Calculated properties

formula & symmetry & system & method & remark & result & measured \\
\hline
ZrSnPtS6 & P3m1 & - & revTPSS & - & orientationally averaged effective hole mass (harmonic average) 1.697 m0 & - \\
CdS & P3m1 & on the lattice of HgS & WC & - & orientationally averaged effective hole mass (harmonic average) 0.296 m0 & unstrained CdS (phase not stated): hole mass 0.8 m_e (weighted average) \\
BeHg3S4 & P-43m, cubic & pressure: 2 GPa & rMGGAC & - & orientationally averaged effective hole mass (harmonic average) 0.923 m0; median ħω of optical transitions 6.177 eV & - \\
Ir4S3OCl4 & P3m1 & - & rVV10 & - & orientationally averaged effective hole mass (harmonic average) 1.404 m0; isotropic shear modulus μ (Hill approximation) 22.21 GPa; VRH-averaged elastic modulus E 57.18 GPa; C11 137.1 GPa; C12 37.69 GPa; C13 27.85 GPa & - \\
GeN3Cl & P21/m & - & PBEsol & doubtful & orientationally averaged effective hole mass (harmonic average) 1.138 m0 & - \\
BrPdS & C2/m, monoclinic & - & vdW-DF-cx & doubtful & orientationally averaged effective hole mass (harmonic average) 1.381 m0 & - \\
fcc Ar & Fm-3m & at 3 GPa & sX-LDA & doubtful & orientationally averaged effective hole mass (harmonic average) 1.748 m0 & - \\
FrHgNaS2 & I-4m2, tetragonal & - & TPSS & - & orientationally averaged effective hole mass (harmonic average) 0.524 m0 & - \\
Ba2O5RbTa & Immm, orthorhombic & - & PBEsol & doubtful & orientationally averaged effective hole mass (harmonic average) 2.778 m0 & - \\
Cs4CuO2RbSe & P4/mmm, tetragonal & - & r2SCAN & doubtful & orientationally averaged effective hole mass (harmonic average) 2.297 m0 & - \\
ZrPtPb & F-43m & - & r2SCAN & - & orientationally averaged effective hole mass (harmonic average) 0.316 m0; isotropic shear modulus μ (Hill approximation) 58.42 GPa; VRH-averaged elastic modulus E 153.0 GPa; C11 202.4 GPa; C12 99.84 GPa; C44 63.73 GPa & - \\
GeLu2Te & I-42d, tetragonal & - & r2SCAN & - & orientationally averaged effective hole mass (harmonic average) 0.620 m0 & - \\